* ordered ZrRhSb0.25As0.75 (No. 215): PBEsol0 theoretical smallest direct gap 2.432 eV
* SrAu2InAl intermetallic (No. 119): r²SCAN absorption of a small sphere in water (400 to 700 nm) 24 μm²/μm³, absorption of a small sphere in water (700 to 1350 nm) 5.5 μm²/μm³
* lithium silver mercury fluoride (Li2AgHgF6) (No. 1): HSE theoretical band gap 2.8 eV
* Sn6NbOF15 (Cc): r²SCAN energy above hull 0.0 meV/atom, cohesive energy 4.43 eV/atom, density 4.52 g/cm³, formation energy with spin-orbit coupling -2.591 eV/atom
* Ba2CaPd2 (Immm): r²SCAN states at the Fermi level 0.57 per eV per atom
* As2 Cs2 Si1 (No. 72), (130) surface plane, Cs termination above As and CsAs: r²SCAN+rVV10 outer atoms move out from slab middle (Cs) -0.03 Å
* B2 S4 Sr1 (No. 148), p-type carriers: r²SCAN + SOC Seebeck coefficient at 900 K (doping 1e+18 per cm³) 821 μV/K, Seebeck coefficient at 900 K (doping 1e+19 per cm³) 622 μV/K, Seebeck coefficient at 900 K (doping 1e+20 per cm³) 424 μV/K, Seebeck coefficient at 900 K (doping 1e+21 per cm³) 225 μV/K
* CoRh2Ge4 (C2/m): r²SCAN states at the Fermi level 0.36 per eV per atom
* rubidium erbium zinc sulfide (RbErZnS3) (No. 63): HSE (remark: 4f levels left out) theoretical least direct gap 3.75 eV
* S2 Se3 Y4 (No. 12): r²SCAN+rVV10 unscreened plasma energy of free electrons 3.43 eV, least unscreened plasma energy over polarisations 2.96 eV, lowest plasmon 1.75 eV, width of clear window above plasmon 1.43 eV, sunlight absorbed by an opaque piece 59 %, daylight through a 10 nm film 90 %
* ordered Mg0.25Cd0.25Zn0.25Hg0.25S (No. 25): PET-OMAD-S (machine-learned potential) lowest optical phonon at the zone centre (negative if imaginary) 31.35 cm⁻¹
* TaNiCu2 intermetallic (No. 59): r²SCAN plasma frequency 4.02 eV, rms Fermi velocity 3.98 ×10⁵ m/s, resistivity times mean free path 12.9 ×10⁻¹⁶ Ω m², lowest plasma frequency 2.53 eV, highest plasma frequency 5.32 eV, resistivity times mean free path along best axis 7.83 ×10⁻¹⁶ Ω m²
* cubic ZrN(100) grown on enargite-type Cu3PSe4(110): r²SCAN+rVV10 (remark: this method failed a lab check: work of separation) work of separation 1.09 J/m²
* Hf2Mn3Al intermetallic (No. 194), NM calculation: r²SCAN density 10.53 g/cm³, cohesive energy 4.46 eV/atom, states at Fermi level 0.549 per eV per atom
* titanium nitride (Ti4N) (No. 65): r²SCAN unscreened plasma energy of free electrons 2.73 eV, least unscreened plasma energy over polarisations 2.25 eV, lowest plasmon 15.51 eV, sunlight absorbed by an opaque piece 45 %, daylight through a 10 nm film 21 %, width of hyperbolic range 0.00 eV
* MgCd2SeTe2 (Cm): HSE theoretical smallest direct gap 1.917 eV
* MgPd6Pt2 intermetallic (No. 136): r²SCAN colour CIELAB (L*) 86, colour CIELAB (a*) 0.00, colour CIELAB (b*) 4, colour CIELAB (C*) 4
* sodium thallium chromium bromide (Na2TlCrBr6) (No. 146): r²SCAN+U+rVV10 sizes of spin moments (with spin-orbit coupling, Cr) 2.94 μB, net spin moment (with spin-orbit coupling) 3.00 μB per formula unit
* Ti7Bi3 (C2/m): r²SCAN volume 19 Å³ per atom
* lead hafnium zirconium nitride (Pb2Hf2ZrN3) (No. 139), NM calculation: r²SCAN density 11.04 g/cm³, states at Fermi level 0.355 per eV per atom
* strontium technetium fluoride (SrTcF6) (No. 148): r²SCAN electrons per atom (filled shells, Tc 4d) 4.5, band centre from the valence band top (filled shells, Tc 4d) -3.25 eV, electrons per atom (filled shells, F 2p) 5.6, band centre from the valence band top (filled shells, F 2p) -4.06 eV
* MgCd3Te4 (Amm2), Li on Mg's site, in the growth that favours it most: r²SCAN+rVV10 with HSE06 band edges formation energy with Fermi level in mid gap 0.20 eV
* RbLi2BiCl6 (R-3): r²SCAN+rVV10 energy above hull 35 meV/atom, cohesive energy 3.25 eV/atom, density 2.96 g/cm³, formation energy with spin-orbit coupling -1.757 eV/atom
* As1 K2 O4 Rb1 (No. 121): r²SCAN field gradient Vzz (Rb) -6.55 ×10²¹ V/m², field gradient's asymmetry (Rb) 0.00, quadrupole coupling size (Rb) 21.1 MHz, highest NQR line (Rb) 10.6 MHz, field gradient Vzz (K) 4.89 ×10²¹ V/m², field gradient's asymmetry (K) 0.00